Computed values

r2SCAN+rVV10 run on trigonal HfNbVN3 (space group P312) (remark: another spin order may be lower) finished: net magnetic moment = 1.01 μB per formula unit
r2SCAN+D4 run on TaBS (space group R3m) finished: net magnetic moment = 0.00 μB per formula unit
DFT-PBEsol run on rhombohedral Li2BeGe (space group R3m) finished: net magnetic moment = 0.00 μB per formula unit
DFT-HSE06 run on tetragonal MgSc3Co2 (space group P4/mmm) finished: net magnetic moment = 1.13 μB per formula unit
DFT-HSE06 run on Fe11O12 (space group P-1) finished: net magnetic moment = 6.00 μB per formula unit
DFT-HSE06 run on trigonal NaCu3S2 (space group P-3m1) finished: net magnetic moment = 0.00 μB per formula unit
DFT-r2SCAN run on tetragonal Cs2MgNbTe4 (space group I-42m) finished: net magnetic moment = 0.00 μB per formula unit
r2SCAN+rVV10 run on rhombohedral Ni3UO6 (space group R-3) finished: net magnetic moment = 2.0 μB per formula unit
r2SCAN+rVV10 run on monoclinic Na3LaNp2Te6 (space group C2/m) finished: net magnetic moment = 8.00 μB per formula unit
PBE+U run on monoclinic TlFeW2O8 (space group P2/c) finished: net magnetic moment = 0.00 μB per formula unit
MS0 run on orthorhombic Mn2Au5Si (space group Pbam) (remark: another spin order may be lower) finished: net magnetic moment = 9.11 μB per formula unit
r2SCAN0 run on Co2Al5 (space group P63/mmc) finished: net magnetic moment = 0.20 μB per formula unit
DFT-r2SCAN run on ScBeSiAs (space group P4/nmm) finished: net magnetic moment = 0.00 μB per formula unit
DFT-PBE run on orthorhombic EuMnSi (space group Pnma) finished: net magnetic moment = 4.12 μB per formula unit
r2SCAN+rVV10 run on rhombohedral InSb3Se6 (space group R3m) finished: net magnetic moment = 0.00 μB per formula unit
DFT-r2SCAN run on hexagonal CeCuAl (space group P-62m) finished: net magnetic moment = 0.00 μB per formula unit